Simulation summary

[DFT (LDA)] InBi (F-43m): unit cell volume (Z = 4) = 291.1 Å³
[DFT (r2SCAN)] BaCaPd2O5 (P-1): unit cell volume (Z = 2) = 264.4 Å³
[MACE-MPA-0 (machine-learned potential)] Pt3NiCu8 (Pmmm): volume of the conventional unit cell (Z = 1) = 154.6 Å³
[rVV10] SbS2 (C2/m): volume of the conventional unit cell (12 atoms) = 291.9 Å³, volume per atom = 24.33 Å³
[DFT (r2SCAN)] K2GeOS2 (Cmc2_1): cell volume = 619.0 Å³, number of formula units Z = 4
[PBEsol+D3(BJ)] otavite (CdCO3) (R-3c): cell volume (hexagonal axes) = 339.1 Å³, number of atoms in the cell = 30
[SevenNet-0+D3(BJ) (machine-learned potential)] SeOCl2 (Pca2_1): cell volume V (Z = 4) = 353.2 Å³
[DFT (LDA)] Mo2IrNi (Cmmm): conventional cell volume = 108.2 Å³, number of atoms in the cell = 8